Task: estimate the r2SCAN+rVV10 result for Ge1 O2 Sn1 in P4/nmm.
Answer: cell volume V 123.4 Å³ and number of formula units Z 2

Task: estimate the GGA-PBEsol result for Cs1 Cu2 Rb3 Sn2 in Pm.
Answer: volume of the unit cell (8 atoms) 306.3 Å³

Q: What does PBE0 give for F3 K1 V1 in R-3m?
A: The unit cell volume (hexagonal axes, 75 atoms) is 1112 Å³.

Q: What does WC give for MgNi2Zn in Fm-3m?
A: The volume of the unit cell is 198.2 Å³, the number of atoms in the cell is 16 and the volume per atom is 12.38 Å³.

Task: estimate the SevenNet-0 (machine-learned potential) result for GaAl5N6 in P3m1.
Answer: unit-cell volume (Z = 1) 129.9 Å³

Q: What does r²SCAN give for K2Na3(CN2)2(N3) in C2/m?
A: The unit cell volume (Z = 2) is 421.4 Å³ and the volume per atom is 15.05 Å³.

Task: estimate the rVV10 result for Cu1 F2 in Pbca.
Answer: unit cell volume 137.1 Å³ and number of atoms in the cell 12

Task: estimate the r²SCAN result for Ge3 Na1 P3 in Pmc2$_{1}$.
Answer: cell volume V 318.8 Å³ and number of formula units Z 2

Q: What does GGA-PBE give for wurtzite CdSe?
A: The conventional cell volume (4 atoms) is 120.3 Å³.

Task: estimate the HSE06 result for Nb1 O4 Ta1 in I4$_{1}$/a.
Answer: volume of the unit cell 1117 Å³ and number of atoms in the cell 96

Task: estimate the r2SCAN+rVV10 result for Pt1 S1 Sn1 in P2$_{1}$3.
Answer: conventional cell volume (12 atoms) 231.2 Å³

Q: What does GGA-PBEsol give for Cu1 K2 Na2 Pd1 S4 in Cm?
A: The unit-cell volume (20 atoms) is 435.0 Å³.

Q: What does GFN1-xTB (tight binding) give for Co1 Ni1 Si4 in P4/mmm?
A: The unit cell volume is 85.03 Å³ and the number of atoms in the cell is 6.

Task: estimate the GGA-PBEsol result for MoPd6Al in P4/mmm.
Answer: unit cell volume 115.4 Å³, number of formula units Z 1 and volume per atom 14.42 Å³

Task: estimate the PET-OMat-S (machine-learned potential) result for Ga1 Mo4 S4 Se4 in Cm.
Answer: cell volume 501.2 Å³ and number of atoms in the cell 26

Q: What does HSE06 give for Al1 Pd2 Pt1 in C2/m?
A: The unit-cell volume (Z = 2) is 116.2 Å³.

Q: What does GGA-PBE give for cubic perovskite YAlO$_{3}$?
A: The unit cell volume is 51.19 Å³ and the number of atoms in the cell is 5.

Task: estimate the BEEF-vdW result for Cu7Ag in Pmmm.
Answer: unit cell volume 105.6 Å³ and number of atoms in the cell 8

Q: What does LDA give for Al4 Ge1 Ni5 in P4/mmm?
A: The unit cell volume is 115.6 Å³ and the number of formula units Z is 1.

Task: estimate the PW91 result for C2 Ta1 Ti1 in P4/mmm.
Answer: cell volume V 42.99 Å³ and number of atoms in the cell 4

Task: estimate the r2SCAN+D4+SOC result for Cs3InP2 in Ibam.
Answer: cell volume 907.6 Å³ and number of formula units Z 4

Q: What does GGA-PBE give for zinc-blende InSb?
A: The unit-cell volume is 292.3 Å³ and the number of formula units Z is 4.

Task: estimate the PBE+U result for ilmenite NiTiO$_{3}$ in R-3.
Answer: unit cell volume (hexagonal axes) 314.4 Å³ and number of atoms in the cell 30

Task: estimate the HSE06 result for Ti4Cr4C3N in I4mm.
Answer: unit-cell volume 251.5 Å³ and number of formula units Z 2

Q: What does GGA-PBEsol give for C3 Mo1 N1 Ti3 in R3m?
A: The unit cell volume (hexagonal axes, Z = 3) is 234.8 Å³ and the volume per atom is 9.785 Å³.

Q: What does r2SCAN+rVV10 give for HfP2S6 in Fdd2?
A: The cell volume (72 atoms) is 1879 Å³.

Q: What does MACE-MPA-0 (machine-learned potential) give for Bi1 O6 Pb2 Sc1 in Fm-3m?
A: The unit cell volume (40 atoms) is 586.4 Å³.

Q: What does LDA give for Te5S in P1?
A: The unit cell volume is 179.7 Å³ and the number of formula units Z is 1.

Task: estimate the GGA-PBEsol result for Ba1 C2 N2 S2 in C2/c.
Answer: unit-cell volume 587.6 Å³ and number of formula units Z 4

Task: estimate the r²SCAN result for CsScF4 in P-62m.
Answer: conventional cell volume (Z = 3) 343.4 Å³

Task: estimate the GFN1-xTB (tight binding) result for C4 Mo1 Si3 in P3m1.
Answer: volume of the unit cell 191.8 Å³ and number of atoms in the cell 16

Q: What does r²SCAN give for Ca2 Li2 Si1 Te1 in P2$_{1}$/c?
A: The cell volume V is 553.4 Å³ and the number of formula units Z is 4.